First-principles data

tetragonal Pt-Cu-Al compound Pt6CuAl (P4/mmm)
functional: DFT-PBEsol
volume of the unit cell (Z = 1): 114.9 Å³

trigonal Ga3Al3N3As2P (P31m)
functional: PET-OMat-S (machine-learned potential)
volume of the conventional unit cell: 200.1 Å³
number of formula units Z: 1

trigonal sodium silver titanium chloride Na2AgTiCl6 (P-31c)
functional: DFT-r2SCAN
cell volume: 489.6 Å³
number of formula units Z: 2
volume per atom: 24.48 Å³

4H-stannic sulfide (P63mc)
functional: HSE06+D3
unit cell volume: 130.9 Å³
number of formula units Z: 2

tetragonal Cu8SiGe3 (I4mm)
functional: DFT-PBEsol
unit-cell volume: 318.3 Å³
number of formula units Z: 2

NaPt3 (Pm-3m)
functional: DFT-PBE
cell volume V: 63.36 Å³
number of formula units Z: 1

hexagonal titanium zinc antimonide Ti6ZnSb (P-6m2)
functional: DFT-r2SCAN
unit cell volume (Z = 1): 135.4 Å³

rhombohedral Ba-Ag-Al compound BaAg2Al (R-3m)
functional: PET-MAD-S 1.6 (machine-learned potential)
volume of the unit cell (hexagonal axes, Z = 3): 327.1 Å³

tetragonal Ba-Pt-Ga compound BaPtGa3 (I4mm)
functional: DFT-r2SCAN
unit cell volume: 218.1 Å³
number of formula units Z: 2

tetragonal Na-Ca-Sn-Bi compound NaCa2Sn2Bi (P4/mmm)
functional: DFT-r2SCAN
unit cell volume: 170.3 Å³
number of formula units Z: 1

calcite-type scandium orthoborate
functional: DFT-PBE
unit cell volume (hexagonal axes, Z = 6): 307.1 Å³

orthorhombic scandium chromium vanadium oxide ScCrV2O6 (Ibca)
functional: r²SCAN+U
cell volume: 852.0 Å³
number of formula units Z: 8

Y6BS5 (C2/m)
functional: DFT-PBEsol
cell volume: 485.6 Å³
number of formula units Z: 2

TiSnSe (P4/nmm)
functional: DFT-PBEsol
unit-cell volume (Z = 2): 118.1 Å³

monoclinic Ba3Sr3SnPb2Ge3 (C2)
functional: rev-vdW-DF2
unit cell volume: 864.3 Å³
number of formula units Z: 2

cubic InAt (Fm-3m)
functional: DFT-HSE06
volume of the conventional unit cell: 360.7 Å³
number of formula units Z: 4

orthorhombic Ta-W compound Ta3W (Immm)
functional: HSEsol+SOC
cell volume V (Z = 2): 136.9 Å³

rhombohedral magnesium cadmium selenide Mg2Cd5Se7 (R3m)
functional: MACE-MPA-0+D3(BJ) (machine-learned potential)
cell volume (hexagonal axes, Z = 3): 1180 Å³
volume per atom: 28.09 Å³

tetragonal Li2CdSiS4 (I-4)
functional: DFT-r2SCAN
cell volume V (16 atoms): 333.6 Å³

Ru2InSb5 (Cmc21)
functional: r²SCAN+rVV10
unit-cell volume (Z = 4): 697.0 Å³

triclinic strontium lanthanum cobalt oxide SrLa2CoO6 (P-1)
functional: r²SCAN+U
volume of the unit cell (Z = 2): 296.2 Å³
volume per atom: 14.81 Å³

monoclinic Na4Y2ScInTe8 (C2/m)
functional: DFT-r2SCAN
unit cell volume: 985.5 Å³
number of formula units Z: 2

Pt4Ge (P-1)
functional: DFT-PBEsol
unit cell volume (Z = 2): 150.8 Å³
volume per atom: 15.08 Å³

orthorhombic iron manganese boride FeMnB2 (Pmc21)
functional: SevenNet-0 (machine-learned potential)
unit cell volume: 65.49 Å³
number of formula units Z: 2
volume per atom: 8.186 Å³

tetragonal Sr-Mn-In-Pb compound Sr2Mn3In4Pb (P-4m2)
functional: DFT-PBE
volume of the unit cell: 267.5 Å³
number of formula units Z: 1

TiTaNbAl9 (Fmm2)
functional: DFT-r2SCAN
volume of the unit cell: 751.7 Å³
number of atoms in the cell: 48
volume per atom: 15.66 Å³

orthorhombic lead cadmium selenide PbCd4Se5 (Imm2)
functional: PET-OMAD-S (machine-learned potential)
unit-cell volume (Z = 2): 599.6 Å³

pyrite-type SiAs2 (Pa-3)
functional: PBE+D3
unit cell volume (12 atoms): 224.7 Å³

hexagonal calcium antimonide CaSb (P63/mmc)
functional: DFT-HSE06
cell volume: 130.3 Å³
number of formula units Z: 2
volume per atom: 32.58 Å³

tetragonal scandium iron carbide ScFeC2 (P4/nmm)
functional: DFT-PBEsol
conventional cell volume: 79.23 Å³
number of atoms in the cell: 8
volume per atom: 9.904 Å³

monoclinic MgSnSSe (C2/m)
functional: DFT-HSE06
unit cell volume (Z = 4): 364.3 Å³

monoclinic Ca-Ni-Ag compound Ca6NiAg2 (P21/c)
functional: DFT-r2SCAN
conventional cell volume: 556.7 Å³
number of formula units Z: 2